First-principles data

CaMg2Ga2N4 [Cm]; r2SCAN; highest lattice vibrational frequency: 768 cm-1; maximum ωLO(Γ): 760 cm-1; average phonon wavenumber: 370 cm-1; TD derived from the average phonon frequency: 710 K; widest gap in the phonon density of states: 0 cm-1; ZPE: 68.8 meV/atom
lithium copper fluoride (LiCuF4) [P2_1/c]; r2SCAN; highest lattice vibrational frequency: 680 cm-1; maximum ωLO(Γ): 680 cm-1; average phonon wavenumber: 303 cm-1; TD derived from the average phonon frequency: 581 K; widest gap in the phonon density of states: 81 cm-1; ZPE: 56.4 meV/atom
TiP2S8 [P-4n2]; r²SCAN+rVV10; highest lattice vibrational frequency: 662 cm-1; maximum ωLO(Γ): 662 cm-1; average phonon wavenumber: 277 cm-1; TD derived from the average phonon frequency: 531 K; widest gap in the phonon density of states: 58 cm-1; ZPE: 51.4 meV/atom
α-quartz-type ferric orthophosphate [P3_121]; r²SCAN+U; highest lattice vibrational frequency: 1168 cm-1; maximum ωLO(Γ): 1162 cm-1; average phonon wavenumber: 486 cm-1; TD derived from the average phonon frequency: 933 K; widest gap in the phonon density of states: 330 cm-1; ZPE: 90.4 meV/atom